[r2SCAN+rVV10] carbon-hydrogen glass (79 at.% C and 21 at.% H, mass density 2.171 g cm⁻³) (remark: a learned potential made the glass): Cahill-Pohl minimum thermal conductivity at 300 K = 1.9 W/(m K), Cahill-Pohl minimum thermal conductivity at high temperature = 3.7 W/(m K), longitudinal speed of sound = 11.6 km/s, transverse speed of sound = 6.78 km/s
[r2SCAN+rVV10] Ta0.51Te0.49O2.25 glass (remark: a learned potential made the glass): Cahill-Pohl minimum thermal conductivity at 300 K = 0.66 W/(m K), Cahill-Pohl minimum thermal conductivity at high temperature = 0.69 W/(m K), longitudinal speed of sound = 3.49 km/s, transverse speed of sound = 2.01 km/s
[r2SCAN+rVV10] S0.72As0.19Ge0.09 glass (remark: a learned potential made the glass; its conductivities tend to be high): Cahill-Pohl minimum thermal conductivity at 300 K = 0.32 W/(m K), Cahill-Pohl minimum thermal conductivity at high temperature = 0.32 W/(m K), longitudinal speed of sound = 2.51 km/s, transverse speed of sound = 1.34 km/s
[r2SCAN+rVV10] amorphous Sn72Ga28 oxide (remark: a learned potential made the glass): Cahill-Pohl minimum thermal conductivity at 300 K = 0.99 W/(m K), Cahill-Pohl minimum thermal conductivity at high temperature = 1.1 W/(m K), longitudinal speed of sound = 5.44 km/s, transverse speed of sound = 2.76 km/s
[r2SCAN+rVV10] Te0.79S0.14Sb0.07 glass (remark: a learned potential made the glass; its conductivities tend to be high): Cahill-Pohl minimum thermal conductivity at 300 K = 0.23 W/(m K), Cahill-Pohl minimum thermal conductivity at high temperature = 0.24 W/(m K), longitudinal speed of sound = 2.21 km/s, transverse speed of sound = 1.15 km/s
[r2SCAN+rVV10] amorphous Sb8Ge5S50Te37 (remark: a learned potential made the glass; its conductivities tend to be high): Cahill-Pohl minimum thermal conductivity at 300 K = 0.27 W/(m K), Cahill-Pohl minimum thermal conductivity at high temperature = 0.28 W/(m K), longitudinal speed of sound = 2.34 km/s, transverse speed of sound = 1.26 km/s
[r2SCAN+rVV10] Si0.74Y0.15Ge0.11O1.93 glass (remark: a learned potential made the glass): Cahill-Pohl minimum thermal conductivity at 300 K = 0.95 W/(m K), Cahill-Pohl minimum thermal conductivity at high temperature = 1.1 W/(m K), longitudinal speed of sound = 5.24 km/s, transverse speed of sound = 3.03 km/s
[r2SCAN+rVV10] amorphous As12Te50S38 (remark: a learned potential made the glass; its conductivities tend to be high): Cahill-Pohl minimum thermal conductivity at 300 K = 0.25 W/(m K), Cahill-Pohl minimum thermal conductivity at high temperature = 0.25 W/(m K), longitudinal speed of sound = 2.19 km/s, transverse speed of sound = 1.17 km/s
[r2SCAN+rVV10] Te0.66Sb0.2Se0.14 glass (remark: a learned potential made the glass; its conductivities tend to be high): Cahill-Pohl minimum thermal conductivity at 300 K = 0.23 W/(m K), Cahill-Pohl minimum thermal conductivity at high temperature = 0.24 W/(m K), longitudinal speed of sound = 2.18 km/s, transverse speed of sound = 1.17 km/s
[r2SCAN+rVV10] amorphous Si25Te75 (remark: a learned potential made the glass; its conductivities tend to be high): Cahill-Pohl minimum thermal conductivity at 300 K = 0.23 W/(m K), Cahill-Pohl minimum thermal conductivity at high temperature = 0.23 W/(m K), longitudinal speed of sound = 2.14 km/s, transverse speed of sound = 1.18 km/s
[r2SCAN+rVV10] amorphous Hf64Al36 oxynitride with 47% N (remark: a learned potential made the glass): Cahill-Pohl minimum thermal conductivity at 300 K = 0.99 W/(m K), Cahill-Pohl minimum thermal conductivity at high temperature = 1.1 W/(m K), longitudinal speed of sound = 5.19 km/s, transverse speed of sound = 2.73 km/s
[r2SCAN+rVV10] Hf0.59Y0.31Ta0.1O1.9 glass (remark: a learned potential made the glass): Cahill-Pohl minimum thermal conductivity at 300 K = 0.89 W/(m K), Cahill-Pohl minimum thermal conductivity at high temperature = 0.99 W/(m K), longitudinal speed of sound = 4.78 km/s, transverse speed of sound = 2.47 km/s
[r2SCAN+rVV10] amorphous Ta68Si13Ti13Ga6 oxide (remark: a learned potential made the glass): Cahill-Pohl minimum thermal conductivity at 300 K = 0.78 W/(m K), Cahill-Pohl minimum thermal conductivity at high temperature = 0.84 W/(m K), longitudinal speed of sound = 4.16 km/s, transverse speed of sound = 2.32 km/s
[r2SCAN+rVV10] Zn0.5In0.39Sn0.11Ox glass (remark: a learned potential made the glass): Cahill-Pohl minimum thermal conductivity at 300 K = 0.91 W/(m K), Cahill-Pohl minimum thermal conductivity at high temperature = 1.0 W/(m K), longitudinal speed of sound = 5.01 km/s, transverse speed of sound = 2.49 km/s
[r2SCAN+rVV10] C0.52Si0.24N0.14O0.1 glass (mass density 2.413 g cm⁻³) (remark: a learned potential made the glass): Cahill-Pohl minimum thermal conductivity at 300 K = 1.5 W/(m K), Cahill-Pohl minimum thermal conductivity at high temperature = 2.3 W/(m K), longitudinal speed of sound = 9.50 km/s, transverse speed of sound = 5.54 km/s
[r2SCAN+rVV10] Se0.45As0.42Ge0.13 glass (remark: a learned potential made the glass; its conductivities tend to be high): Cahill-Pohl minimum thermal conductivity at 300 K = 0.28 W/(m K), Cahill-Pohl minimum thermal conductivity at high temperature = 0.28 W/(m K), longitudinal speed of sound = 2.28 km/s, transverse speed of sound = 1.23 km/s